Calculated properties

Q: What does r²SCAN+D3(BJ) give for TaHfS₃Se in Pm?
A: The formation energy is -1.5 eV per atom.

Q: What does TM give for Cd₃PbS₄ in Pm (remark: doubtful: it relaxed to a cell whose proportions differ from the given one's by over 8%)?
A: The formation energy is -0.5 eV per atom.

Task: estimate the hybrid DFT (HSE06) result for UNi5Si3 in P4/mmm (remark: doubtful: it includes the strain energy of another functional's geometry).
Answer: formation energy -0.6 eV per atom

Q: What does DFT (r2SCAN) give for Zn₂SiO₄ in I4̄2m?
A: The formation energy is -2.2 eV per atom.
In experiments on Zn2SiO4 (R-3), the formation enthalpy is -1636.7 kJ/mol (298 K).

Q: What does DFT (r2SCAN) give for BaTe2O6 in Cmcm?
A: The formation energy is -1.7 eV per atom.

Q: What does r²SCAN+rVV10 give for KAgCd2Br6 in C2/c?
A: The formation energy is -1.0 eV per atom.

Q: What does rVV10 give for VTa₂HfS₈ in P2/m?
A: The formation energy is -1.2 eV per atom.

Task: estimate the PBEsol+D3 result for InAlBa₂O₅ in Fmm2.
Answer: formation energy -2.6 eV per atom

Q: What does DFT (r2SCAN) give for Pd₉Mn₂Mo in P4/mmm?
A: The formation energy is -0.3 eV per atom.

Q: What does DFT-PBEsol give for GaCuRhIr in F4̄3m?
A: The formation energy is -0.2 eV per atom.

Q: What does DFT (r2SCAN) give for Ba2Zr2O5 in P4/mmm?
A: The formation energy is -3.2 eV per atom.

Task: estimate the hybrid DFT (HSE06) result for Ti₅NbC₃N₃ in P4mm.
Answer: formation energy -1.4 eV per atom

Q: What does DFT (r2SCAN) give for Ge₃Se₄ in Pbam (remark: doubtful: it includes the strain energy of another functional's geometry)?
A: The formation energy is -0.1 eV per atom.

Q: What does r²SCAN+rVV10 give for Bi₃InBa₃ in P6₃/m?
A: The formation energy is -0.9 eV per atom.

Q: What does DFT (r2SCAN) give for GaInPAs in P3m1?
A: The formation energy is -0.4 eV per atom.

Q: What does r²SCAN0 give for ZnBaP₂O₇ in P1̄?
A: The formation energy is -2.7 eV per atom.

Q: What does PET-OMat-S (machine-learned potential) give for Ni₃Ta₄ in P6/mmm?
A: The formation energy is -0.2 eV per atom.

Task: estimate the r²SCAN+SOC result for Au₃Y₂Si in R3̄m.
Answer: formation energy -0.6 eV per atom

Q: What does r²SCAN+rVV10 give for Al₂ZnGeSb₄ in P4̄2m?
A: The formation energy is -0.1 eV per atom.

Task: estimate the r²SCAN+rVV10 result for Ba₂SiTe₄ in P2₁/m.
Answer: formation energy -1.3 eV per atom

Q: What does r²SCAN+U give for CrAl₃O₆ in R3?
A: The formation energy is -3.1 eV per atom.

Q: What does RPA@r²SCAN give for SrCaTiPtO6 in I-4?
A: The formation energy is -2.5 eV per atom.

Q: What does OFR2 give for GaCu₈SiGe in Imm2 (remark: doubtful: it includes the strain energy of another functional's geometry)?
A: The formation energy is 0.0 eV per atom.

Task: estimate the mBEEF result for a sheet of Nb3ReSe8 in Cm (1 layer) (remark: doubtful: it includes the strain energy of another functional's geometry).
Answer: formation energy -0.7 eV per atom